Computed values

## AgZn2InS4 in I-42m
DFT-r2SCAN results
isochoric heat capacity (50 K): 60.8 J/(mol K)
isochoric heat capacity (100 K): 112.8 J/(mol K)
isochoric heat capacity (200 K): 165.6 J/(mol K)
isochoric heat capacity (298 K): 182.4 J/(mol K)
isochoric heat capacity (600 K): 195.2 J/(mol K)
isochoric heat capacity (1000 K): 197.6 J/(mol K)

## NdCoZn₄ in #187
r2SCAN+DMFT at 600 K with a fixed double counting results
remark: 4f levels left out
magnetic ions' share of the states at the poorer edge of the gap by DMFT, taken as 0 if there is no gap or a wide band sets it: 0.00 %
electronic heat capacity coefficient by DMFT: 12.36 mJ/(mol K²)

## TiNi2Pd in P4/mmm
PBEsol+DMFT results
electronic heat capacity coefficient γ: 3.648 mJ/(mol K²)

## Ni₃In₂Te₂ in #12
PBEsol+DMFT results
electronic heat capacity coefficient γ: 7.840 mJ/(mol K²)

## Y₆Bi₃SbSe₂ in #12
r2SCAN+rVV10 results
energy above hull: 15 meV/atom
cohesive energy: 4.97 eV/atom
states at Fermi level: 0.31 per eV per atom
unenhanced Sommerfeld coefficient: 8.9 mJ/(mol K²)
density: 7.03 g/cm³
formation energy with spin-orbit coupling: -1.463 eV/atom

## half-Heusler HoPtBi
DFT-r2SCAN results
remark: 4f levels left out
energy above hull: 0.0 meV/atom
states at Fermi level: 0.015 per eV per atom
unenhanced Sommerfeld coefficient: 0.12 mJ/(mol K²)
density: 12.75 g/cm³
formation energy with spin-orbit coupling: -1.131 eV/atom

## Na₃Pd₃Cd₂ in #189
DFT-r2SCAN results
energy above hull: 19 meV/atom
cohesive energy: 2.47 eV/atom
states at Fermi level: 0.25 per eV per atom
unenhanced Sommerfeld coefficient: 4.64 mJ/(mol K²)
density: 6.53 g/cm³

## B2 ScAl in #221
DFT-PBEsol results
mean linear thermal expansion coefficient at 300 K: 12.82 10⁻⁶/K
mean Grüneisen parameter at 300 K: 1.557
heat capacity at constant pressure at 300 K: 46.58 J/(mol K)
entropy at 298.15 K: 53.62 J/(mol K)

## Nb₂Mn₃Al in #123
PBEsol+DMFT results
electronic heat capacity coefficient γ: 54.672 mJ/(mol K²)

## Y₆Ir₅Cu in #71
DFT-r2SCAN results
energy above hull: 14 meV/atom
cohesive energy: 6.14 eV/atom
states at Fermi level: 0.42 per eV per atom
unenhanced Sommerfeld coefficient: 11.8 mJ/(mol K²)
density: 10.76 g/cm³
formation energy with spin-orbit coupling: -0.762 eV/atom

## K₄Np₃HfS₈ in #166
r2SCAN+rVV10 results
energy above hull: 24 meV/atom
cohesive energy: 4.97 eV/atom
states at Fermi level: 0.17 per eV per atom
unenhanced Sommerfeld coefficient: 6.2 mJ/(mol K²)
density: 5.29 g/cm³
formation energy with spin-orbit coupling: -1.830 eV/atom

## Sc2Fe3Ir in P63/mmc
DFT-r2SCAN results
energy above hull: 40 meV/atom
cohesive energy: 5.30 eV/atom
states at Fermi level: 0.55 per eV per atom
unenhanced Sommerfeld coefficient: 7.74 mJ/(mol K²)
density: 8.19 g/cm³
formation energy with spin-orbit coupling: -0.440 eV/atom

## non-crystalline TaLaOx (Ta:La = 67:33)
r2SCAN+rVV10 results
remark: a learned potential made the glass
vibrational entropy at 300 K: 2.66 k_B per atom
zero-point energy: 66.5 meV/atom

## Ca₂Co₃Cu in #166
PBEsol+DMFT results
electronic heat capacity coefficient γ: 129.30 mJ/(mol K²)

## FeNi2 in C2/m
DFT-r2SCAN results
energy above hull: 62 meV/atom
cohesive energy: 4.72 eV/atom
states at Fermi level: 0.73 per eV per atom
unenhanced Sommerfeld coefficient: 5.13 mJ/(mol K²)
density: 8.72 g/cm³
observed: FeNi2 (awaruite, Pm-3m): density = 8.1 g/cm³ (natural mineral, specific gravity, minor Co, S and SiO2)

## ScIrGa in Pnma
DFT-r2SCAN results
energy above hull: 9 meV/atom
cohesive energy: 5.60 eV/atom
states at Fermi level: 0.50 per eV per atom
unenhanced Sommerfeld coefficient: 3.57 mJ/(mol K²)
density: 10.02 g/cm³
formation energy with spin-orbit coupling: -0.924 eV/atom

## Ga₅Al in #140
DFT-r2SCAN results
energy above hull: 108 meV/atom
cohesive energy: 2.86 eV/atom
states at Fermi level: 0.36 per eV per atom
unenhanced Sommerfeld coefficient: 5.16 mJ/(mol K²)
density: 5.68 g/cm³

## AcTcPO in #129
DFT-r2SCAN results
energy above hull: 0.0 meV/atom
cohesive energy: 6.08 eV/atom
states at Fermi level: 0.50 per eV per atom
unenhanced Sommerfeld coefficient: 4.72 mJ/(mol K²)
density: 8.10 g/cm³
formation energy with spin-orbit coupling: -2.077 eV/atom

## CuSc2O4 in P4/ncc
PET-OMat, harmonic, at constant volume, on a structure that the potential relaxed and DFT didn't results
harmonic heat capacity at 298 K by a learned potential: 138.6 J/(mol K)

## CaZrSb in #139
r2SCAN+rVV10 results
energy above hull: 72 meV/atom
cohesive energy: 4.54 eV/atom
states at Fermi level: 0.77 per eV per atom
unenhanced Sommerfeld coefficient: 5.49 mJ/(mol K²)
density: 5.28 g/cm³
formation energy with spin-orbit coupling: -0.876 eV/atom

## Ni₂Ge in #194
PBEsol+DMFT results
electronic heat capacity coefficient γ: 5.529 mJ/(mol K²)

## AlC₄N₂H₄Br₃ in #15
r2SCAN+rVV10 results
vibrational entropy (50 K): 43 J/(mol K)
vibrational entropy (100 K): 98 J/(mol K)
vibrational entropy (200 K): 182 J/(mol K)
vibrational entropy (298 K): 245 J/(mol K)
vibrational entropy (600 K): 393 J/(mol K)
vibrational entropy (1000 K): 531 J/(mol K)

## NdSb2 in Cmce
r2SCAN+rVV10 results
remark: 4f levels left out
energy above hull: 2 meV/atom
states at Fermi level: 0.25 per eV per atom
unenhanced Sommerfeld coefficient: 1.77 mJ/(mol K²)
density: 7.34 g/cm³
formation energy with spin-orbit coupling: -0.974 eV/atom

## RuSiP₃O₁₁ in #167
DFT-r2SCAN results
vibrational entropy (50 K): 13 J/(mol K)
vibrational entropy (100 K): 51 J/(mol K)
vibrational entropy (200 K): 144 J/(mol K)
vibrational entropy (298 K): 227 J/(mol K)
vibrational entropy (600 K): 432 J/(mol K)
vibrational entropy (1000 K): 614 J/(mol K)